Calculated properties

## Ag2ZnF8 (P21/c, monoclinic)
r2SCAN meta-GGA results
isochoric heat capacity (50 K): 58 J/(mol K)
isochoric heat capacity (100 K): 125 J/(mol K)
isochoric heat capacity (200 K): 199 J/(mol K)
isochoric heat capacity (298 K): 232 J/(mol K)
isochoric heat capacity (600 K): 262 J/(mol K)
isochoric heat capacity (1000 K): 270 J/(mol K)

## AcCrOSe2 (C2/m)
r2SCAN meta-GGA results
energy above hull: 0.0 meV/atom
cohesive energy: 5.13 eV/atom
states at Fermi level: 0.08 per eV per atom
unenhanced Sommerfeld coefficient: 0.95 mJ/(mol K²)
density: 7.41 g/cm³
formation energy with spin-orbit coupling: -2.145 eV/atom

## AgAuTeS3 (P21/m)
r2SCAN meta-GGA results
isochoric heat capacity (50 K): 54.0 J/(mol K)
isochoric heat capacity (100 K): 91.8 J/(mol K)
isochoric heat capacity (200 K): 127.2 J/(mol K)
isochoric heat capacity (298 K): 138.6 J/(mol K)
isochoric heat capacity (600 K): 147.0 J/(mol K)
isochoric heat capacity (1000 K): 148.8 J/(mol K)

## 1T-vanadium(IV) sulfide (VS2) (P-3m1, trigonal), +3.38% shear strain between [11-20] and [0001]
PBEsol+DMFT results
electronic heat capacity coefficient γ: 9.936 mJ/(mol K²)

## Cu11Sb3 with Ag on 4 of 22 Cu sites and Pb on 1 of 6 Sb sites
r2SCAN meta-GGA results
volume change on forming from the elements: -7.77 %
heat of formation: 0.108 eV/atom
energy above competing phases: 0.10 eV/atom

## Fe6ScAlN (P4/mmm, tetragonal), 2 + 2 superlattice
PBEsol+DMFT results
electronic heat capacity coefficient γ: 145.62 mJ/(mol K²)

## PuPdGa (P63/mmc)
r2SCAN meta-GGA results
energy above hull: 35 meV/atom
cohesive energy: 4.09 eV/atom
states at Fermi level: 0.55 per eV per atom
unenhanced Sommerfeld coefficient: 3.90 mJ/(mol K²)
density: 11.57 g/cm³
formation energy with spin-orbit coupling: -0.695 eV/atom

## Mn2Au3 (I4/mmm, tetragonal)
r2SCAN meta-GGA results
energy above hull: 0.0 meV/atom
cohesive energy: 3.67 eV/atom
states at Fermi level: 0.27 per eV per atom
unenhanced Sommerfeld coefficient: 3.15 mJ/(mol K²)
density: 13.97 g/cm³
formation energy with spin-orbit coupling: -0.342 eV/atom

## Nb8V2W (C2/m)
r2SCAN meta-GGA results
energy above hull: 53 meV/atom
cohesive energy: 6.23 eV/atom
states at Fermi level: 1.06 per eV per atom
unenhanced Sommerfeld coefficient: 27.4 mJ/(mol K²)
density: 9.06 g/cm³
formation energy with spin-orbit coupling: 0.021 eV/atom

## Hf2ZrNi2Pd2As4 (Pm)
r2SCAN meta-GGA results
energy above hull: 6 meV/atom
cohesive energy: 5.16 eV/atom
states at Fermi level: 0.11 per eV per atom
unenhanced Sommerfeld coefficient: 2.9 mJ/(mol K²)
density: 9.57 g/cm³
formation energy with spin-orbit coupling: -0.853 eV/atom

## silver nickel oxide (AgNiO2) (C2/m, monoclinic)
PBEsol+DMFT results
electronic heat capacity coefficient γ: 22.756 mJ/(mol K²)

## Rb4RhTeCl12 (P4/mmm, tetragonal)
r2SCAN+rVV10 results
energy above hull: 0.0 meV/atom
cohesive energy: 3.07 eV/atom
states at Fermi level: 0.40 per eV per atom
unenhanced Sommerfeld coefficient: 17.1 mJ/(mol K²)
density: 3.38 g/cm³
formation energy with spin-orbit coupling: -1.544 eV/atom

## Ca5SnS6 (C2/m, monoclinic)
r2SCAN meta-GGA results
isochoric heat capacity (50 K): 64 J/(mol K)
isochoric heat capacity (100 K): 173 J/(mol K)
isochoric heat capacity (200 K): 257 J/(mol K)
isochoric heat capacity (298 K): 278 J/(mol K)
isochoric heat capacity (600 K): 294 J/(mol K)
isochoric heat capacity (1000 K): 298 J/(mol K)

## Bi2AmO4Br (P4/mmm, tetragonal)
r2SCAN meta-GGA results
energy above hull: 0.0 meV/atom
cohesive energy: 4.42 eV/atom
states at Fermi level: 0.09 per eV per atom
unenhanced Sommerfeld coefficient: 1.68 mJ/(mol K²)
density: 9.28 g/cm³
formation energy with spin-orbit coupling: -1.880 eV/atom

## Sc2Pt3Si5 (Cmc21)
r2SCAN meta-GGA results
energy above hull: 46 meV/atom
cohesive energy: 5.71 eV/atom
states at Fermi level: 0.16 per eV per atom
unenhanced Sommerfeld coefficient: 3.8 mJ/(mol K²)
density: 8.59 g/cm³
formation energy with spin-orbit coupling: -0.860 eV/atom

## Ca2Au7Zn2 (C2/m, monoclinic)
r2SCAN meta-GGA results
energy above hull: 61 meV/atom
cohesive energy: 3.31 eV/atom
states at Fermi level: 0.34 per eV per atom
unenhanced Sommerfeld coefficient: 8.8 mJ/(mol K²)
density: 11.71 g/cm³
formation energy with spin-orbit coupling: -0.493 eV/atom